PBE gives CdHfO3 (cadmium hafnate) [R-3] a unit cell volume (hexagonal axes) of 406.8 Å³ and a number of atoms in the cell of 30.
HSE06 gives AlNi4Y [Cmmm] a unit cell volume of 166.2 Å³, a number of atoms in the cell of 12 and a volume per atom of 13.85 Å³.